monoclinic Ag2SrBr4 [C2/m] / DFT-HSE06 / theoretical band gap 3.5 eV
D03 GaFe3 [Fm-3m] / r²SCAN with spin–orbit coupling / spin magnetisation 1.85 T
BeGeP2 [I-42d] / r²SCAN+rVV10 / lattice thermal conductivity in its best direction at 300 K by the Boltzmann equation in r2SCAN 68.85 W/(m K)
Ir (111) (Fm-3m) contact on AlAsO4 (0001) (P3_121) / r²SCAN+rVV10 with HSE06 band edges (remark: this method failed a lab check: a barrier's change between two metals on one substrate) / electron barrier 1.46 eV / hole barrier 4.77 eV
cubic GaV6As [Pm-3] / DFT-r2SCAN / mean Bader basin volume (V) 11.8 Å³ / mean Bader basin volume (Ga) 16.7 Å³ / mean Bader basin volume (As) 18.6 Å³
TaP (103) (I4_1md) on top of HfS3 (001) (P2_1/m) / r²SCAN+rVV10 / shortest distance across 2.63 Å / interface dipole 0.03 eV
triclinic C11H13BrN2O2S2 [P-1] / r²SCAN+rVV10 / energy above hull 305 meV/atom / cohesive energy 4.55 eV/atom / density 1.74 g/cm³
Mg3ZrFe8 [R3m] / DFT-r2SCAN / plasma frequency 3.54 eV / rms Fermi velocity 3.09 ×10⁵ m/s / resistivity times mean free path 16.9 ×10⁻¹⁶ Ω m² / lowest plasma frequency 3.37 eV / highest plasma frequency 3.63 eV / resistivity times mean free path along best axis 16.5 ×10⁻¹⁶ Ω m²
hexagonal AuCuTa [P-6m2] / DFT-r2SCAN / mean Bader charge (Ta) 1.16 e / mean Bader charge (Cu) -0.18 e / mean Bader charge (Au) -0.99 e
triclinic C7H10N2O2 [P-1], at p = 6 GPa / r²SCAN+D3(BJ) / theoretical band gap 4.5 eV
orthorhombic In3Nb12Si [Pmmm] / DFT-r2SCAN / absorption of a small sphere in water (400 to 700 nm) 11 μm²/μm³ / absorption of a small sphere in water (700 to 1350 nm) 4.6 μm²/μm³
cubic NiCa2H6 [Fm-3m] / DFT-HSE06 / theoretical least direct gap 1.56 eV
Ca5ZnO6 [C2/m], O vacancy, site 8j at 0.24 0.34 0.75 / r²SCAN with HSE06 band edges (remark: further charges may be stable) / zero phonon line (hole capture at charge +1) 2.84 eV / mean phonon energy (hole capture at charge +1) 48 meV / emission peak if radiative (hole capture at charge +1) 1.81 eV
monoclinic Pd5Sr6O15 [C2], missing O atom, Wyckoff position 4c at (0.14, 0.85, 0.85) / r²SCAN with HSE06 band edges / transition level above valence band (0/-1) 1.72 eV / transition level below conduction band (0/-1) 0.83 eV
triclinic CoCu2AgF8 [P1] / r²SCAN+U+rVV10 / energy above hull 67 meV/atom / density 5.26 g/cm³
tetragonal CuRu5Ta2B2 [P4/mbm] / DFT-r2SCAN / interband ε2 (3 eV) 24 / interband ε2 (5 eV) 13